Simulation summary

Calculations on Ba2CrS3 (P4/nmm) with DFT (r2SCAN) yield a V/N of 27.5 Å^3/atom.
Calculations on Fe₃VO₆ (R3) (start: r²SCAN) with G₀W₀@r2SCAN yield a spin splitting of the conduction band edge (r2SCAN+G0W0) of 0.42 eV and a VBM spin splitting from G0W0 with an r2SCAN starting point of 1.60 eV.
With r2SCAN+D4, we obtain for ScGaCl₄ (P2/c) a calculated Eg^dir of 2.96 eV.
With r2SCAN+rVV10, we obtain for SrCaNF (R3m) a magnetic moment of 0.00 μB/atom.